{"formula": "thiogallate-type cadmium aluminum selenide (CdAl2Se4)", "xc": "r²SCAN+rVV10", "molar heat capacity at constant volume at 50 K [J/(mol K)]": 56.7, "molar heat capacity at constant volume at 100 K [J/(mol K)]": 103.6, "molar heat capacity at constant volume at 200 K [J/(mol K)]": 144.9, "molar heat capacity at constant volume at 298 K [J/(mol K)]": 159.6, "molar heat capacity at constant volume at 600 K [J/(mol K)]": 170.8, "molar heat capacity at constant volume at 1000 K [J/(mol K)]": 172.9}
{"formula": "FeSeO3F", "sg": "P2_1/c, #14", "xc": "r²SCAN+U", "molar heat capacity at constant volume at 50 K [J/(mol K)]": 18.6, "molar heat capacity at constant volume at 100 K [J/(mol K)]": 50.4, "molar heat capacity at constant volume at 200 K [J/(mol K)]": 93.0, "molar heat capacity at constant volume at 298 K [J/(mol K)]": 115.2, "molar heat capacity at constant volume at 600 K [J/(mol K)]": 138.6, "molar heat capacity at constant volume at 1000 K [J/(mol K)]": 145.2}
{"formula": "BaSn2VF8", "sg": "P-1", "xc": "r²SCAN+U", "molar heat capacity at constant volume at 50 K [J/(mol K)]": 74, "molar heat capacity at constant volume at 100 K [J/(mol K)]": 157, "molar heat capacity at constant volume at 200 K [J/(mol K)]": 240, "molar heat capacity at constant volume at 298 K [J/(mol K)]": 269, "molar heat capacity at constant volume at 600 K [J/(mol K)]": 290, "molar heat capacity at constant volume at 1000 K [J/(mol K)]": 296}
{"formula": "PdNi3Si4", "sg": "P2_1/m, #11", "xc": "DFT (r2SCAN)", "molar heat capacity at constant volume at 50 K [J/(mol K)]": 26.4, "molar heat capacity at constant volume at 100 K [J/(mol K)]": 85.6, "molar heat capacity at constant volume at 200 K [J/(mol K)]": 152.0, "molar heat capacity at constant volume at 298 K [J/(mol K)]": 175.2, "molar heat capacity at constant volume at 600 K [J/(mol K)]": 192.8, "molar heat capacity at constant volume at 1000 K [J/(mol K)]": 196.8}
{"formula": "AgErBaSe3", "sg": "Cmcm, #63", "xc": "r²SCAN+rVV10", "molar heat capacity at constant volume at 50 K [J/(mol K)]": 71.4, "molar heat capacity at constant volume at 100 K [J/(mol K)]": 118.2, "molar heat capacity at constant volume at 200 K [J/(mol K)]": 140.4, "molar heat capacity at constant volume at 298 K [J/(mol K)]": 145.2, "molar heat capacity at constant volume at 600 K [J/(mol K)]": 148.8, "molar heat capacity at constant volume at 1000 K [J/(mol K)]": 149.4}
{"formula": "Ga3Ti5", "sg": "P6_3/mcm, #193", "xc": "DFT (r2SCAN)", "molar heat capacity at constant volume at 50 K [J/(mol K)]": 37.6, "molar heat capacity at constant volume at 100 K [J/(mol K)]": 108.8, "molar heat capacity at constant volume at 200 K [J/(mol K)]": 167.2, "molar heat capacity at constant volume at 298 K [J/(mol K)]": 184.0, "molar heat capacity at constant volume at 600 K [J/(mol K)]": 195.2, "molar heat capacity at constant volume at 1000 K [J/(mol K)]": 198.4}
{"formula": "CaSr5Se6", "sg": "C2/m, #12", "xc": "r²SCAN+rVV10", "molar heat capacity at constant volume at 50 K [J/(mol K)]": 120, "molar heat capacity at constant volume at 100 K [J/(mol K)]": 228, "molar heat capacity at constant volume at 200 K [J/(mol K)]": 278, "molar heat capacity at constant volume at 298 K [J/(mol K)]": 289, "molar heat capacity at constant volume at 600 K [J/(mol K)]": 296, "molar heat capacity at constant volume at 1000 K [J/(mol K)]": 299}
{"formula": "SnTi2Ca2O8", "sg": "C2/m, #12", "xc": "DFT (r2SCAN)", "molar heat capacity at constant volume at 50 K [J/(mol K)]": 27, "molar heat capacity at constant volume at 100 K [J/(mol K)]": 90, "molar heat capacity at constant volume at 200 K [J/(mol K)]": 191, "molar heat capacity at constant volume at 298 K [J/(mol K)]": 246, "molar heat capacity at constant volume at 600 K [J/(mol K)]": 300, "molar heat capacity at constant volume at 1000 K [J/(mol K)]": 316}